Computed values

Calculations on RbMnZrF7 (Cmcm) with r2SCAN+U yield an elastic stiffness C44 of 19.5 GPa, an elastic stiffness C55 of 17.3 GPa and an elastic stiffness C66 of 24.5 GPa.
With r2SCAN, we obtain for Hf2Rh5Sb (Pbam) an average Bader volume per Hf atom of 12.1 Å3, an average Bader volume per Rh atom of 17.1 Å3 and an average Bader volume per Sb atom of 17.0 Å3.